In4P6N12S (Cm)
functional: DFT-r2SCAN
remark: signs depend on the cell's orientation
Pockels coefficient (r42): 0.95 pm/V
Pockels coefficient (r23): -0.58 pm/V
Pockels coefficient (r53): -0.42 pm/V
Pockels coefficient (r33): 0.06 pm/V